Simulation summary

## Br4Fr3K [Cmmm], [010] axis strained uniaxially by +3%
v2-sregTM results
calculated band gap: 3.80 eV

## KNaMg2As2 [P4mm]
WC results
calculated band gap: 0.95 eV